DFT results

BiNb2PS4 (P-3m1); PBE; unit-cell volume 162.9 Å³; number of formula units Z 1
Sc₂SiTe (R-3m, No. 166); r2SCAN; conventional cell volume (hexagonal axes, 12 atoms) 277.9 Å³; volume per atom 23.16 Å³
Na₂InGaSe₄ (I-4, No. 82); PBEsol; conventional cell volume 447.6 Å³; number of formula units Z 2
Ca3Ga2Sn2 (Immm); r2SCAN; unit-cell volume (Z = 2) 382.1 Å³